Computed values

crystal & symmetry & method & result \\
\hline
cubic KAsN2 & Fd-3m & DFT-r2SCAN & unit cell volume (32 atoms) 512.7 Å³ \\
orthorhombic Ca2PdPt5Al4 & Cmmm & DFT-HSE06 & unit cell volume (Z = 2) 423.7 Å³ \\
orthorhombic Zn2HfO4 & Imma & HISS & unit cell volume 326.7 Å³; number of formula units Z 4 \\
NaCu2P & P4/nmm & DFT-r2SCAN & unit cell volume 145.1 Å³; number of atoms in the cell 8 \\
orthorhombic C26H18N4Ni & Cmc2_1 & r²SCAN+rVV10 & unit cell volume 1770 Å³; number of formula units Z 4; volume per atom 9.030 Å³ \\
Pb2GeSi5 & Cm & DFT-r2SCAN & unit cell volume (16 atoms) 394.1 Å³; volume per atom 24.63 Å³ \\
rhombohedral NaLiTaNbO6 & R3 & MACE-MPA-0+D3(BJ) (machine-learned potential) & unit cell volume (hexagonal axes) 363.2 Å³; number of formula units Z 3; volume per atom 12.11 Å³ \\
trigonal CsScGeBr6 & P312 & PET-OMAD-S (machine-learned potential) & unit cell volume 340.5 Å³; number of formula units Z 1; volume per atom 37.83 Å³ \\
hexagonal FeGaRh2O6 & P-6m2 & r²SCAN+U & unit cell volume (Z = 1) 106.5 Å³; volume per atom 10.65 Å³ \\
CaYIr2Al & C2 & HSE12s & unit cell volume 200.7 Å³; number of atoms in the cell 10; volume per atom 20.07 Å³ \\
hexagonal InB2N3 & P6_3/m & rVV10 & unit cell volume (Z = 2) 138.1 Å³ \\
orthorhombic Ca3CdO4 & Pmmm & DFT-r2SCAN & unit cell volume 108.4 Å³; number of atoms in the cell 8 \\
triclinic InAl2GaAs2Sb2 & P1 & DFT-HSE06 & unit cell volume 217.2 Å³; number of formula units Z 1 \\
rock-salt HfB & Fm-3m & DFT-r2SCAN & unit cell volume (Z = 4) 112.3 Å³ \\
orthorhombic Ga2GeTe & Aem2 & MACE-MPA-0 (machine-learned potential) & unit cell volume (32 atoms) 873.8 Å³ \\
Ag2MgHgAs2S6 & P1 & DFT-PBEsol & unit cell volume 250.9 Å³; number of atoms in the cell 12; volume per atom 20.91 Å³ \\
trigonal MgAs2O6 & P-31m & SevenNet-l3i5 (machine-learned potential) & unit cell volume (Z = 1) 94.23 Å³ \\
trigonal InGaSb2 & P3m1 & PET-OMAD-S (machine-learned potential) & unit cell volume 126.2 Å³; number of formula units Z 1 \\
orthorhombic Cs5BiTaO3 & Cmc2_1 & r²SCAN+rVV10 & unit cell volume 1721 Å³; number of atoms in the cell 40; volume per atom 43.02 Å³ \\
tetragonal La2Dy2Mg2InAl & P-4m2 & DFT-r2SCAN & unit cell volume 221.8 Å³; number of atoms in the cell 8; volume per atom 27.73 Å³ \\
hexagonal ordered Ta0.5Nb0.5C & P-6m2 & DFT-PBE & unit cell volume (4 atoms) 44.92 Å³; volume per atom 11.23 Å³ \\
monoclinic Lu5Zr2TiN8 & C2/m & DFT-PBEsol & unit cell volume 387.2 Å³; number of atoms in the cell 32 \\
tetragonal Zn2NCl & I-42d & DFT-r2SCAN & unit cell volume 262.6 Å³; number of formula units Z 4; volume per atom 16.41 Å³ \\
orthorhombic Ba2PtF6 & Cmce & DFT-r2SCAN & unit cell volume 662.4 Å³; number of formula units Z 4 \\
Mo4WRu & P4/mmm & DFT-PBEsol & unit cell volume (6 atoms) 90.81 Å³; volume per atom 15.13 Å³ \\
tetragonal V3Cr2Ni & P4/mmm & DFT-r2SCAN & unit cell volume (Z = 1) 75.18 Å³ \\
cubic InTe & Fm-3m & PET-OMat-S (machine-learned potential) & unit cell volume (8 atoms) 249.2 Å³ \\
trigonal InGa3Al2P6 & P3m1 & rSCAN & unit cell volume (Z = 1) 254.1 Å³ \\
rhombohedral Na4Sb(PO4)3 & R32 & r²SCAN+rVV10 & unit cell volume (hexagonal axes, 120 atoms) 1535 Å³; volume per atom 12.79 Å³ \\
hR24-WB3 & R-3m & r²SCAN+SOC & unit cell volume (hexagonal axes) 219.2 Å³; number of formula units Z 6 \\
IrAgNiAl3 & P4mm & DFT-PBE & unit cell volume 85.29 Å³; number of atoms in the cell 6 \\
monoclinic Zr2V4Zn3C3 & C2/c & DFT-r2SCAN & unit cell volume (48 atoms) 620.2 Å³ \\